{"formula": "C12H12CuN12", "sg": "C2/c", "xc": "r2SCAN+rVV10", "m_e* (DOS) [m₀]": 18, "300 K effective density of conduction-band states N_C [cm⁻³]": 1.9e+21, "CB1–CB2 separation within the CBM spin channel [eV]": 0.00, "density-of-states mass m_d* for holes [m₀]": 13, "N_v at 300 K [cm⁻³]": 1.2e+21, "E(VB) − E(VB−1) in the spin channel of the valence-band maximum [eV]": 0.00}
{"formula": "C12H11IN2S", "sg": "Cc", "xc": "r2SCAN+rVV10", "m_e* (DOS) [m₀]": 5.9, "300 K effective density of conduction-band states N_C [cm⁻³]": 3.6e+20, "splitting between the lowest and second-lowest conduction bands [eV]": 0.00, "m_h* [m₀]": 3.4, "density-of-states mass m_d* for holes [m₀]": 7.2, "N_v at 300 K [cm⁻³]": 4.8e+20}